| compound | space group | method | unit cell volume [Å³] | number of formula units Z |
|---|---|---|---|---|
| ZrVMnOs | F-43m | r²SCAN | 236.1 | 4 |